First-principles data

| Formula | Symmetry | Case | Theory | Result |
|---|---|---|---|---|
| WS₂ (tungsten disulphide) | P6₃/mmc, No. 194 | 2D slab, thickness of 2 layers | DFT-LDA | cleavage energy Ecl 0.20 J/m² |
| CuAu-type NbIr | - | - | optB88-vdW | ρλ figure of merit for basal-plane transport 5.673 10⁻¹⁶ Ω m²; c-axis resistivity–mean free path product 6.171 10⁻¹⁶ Ω m² |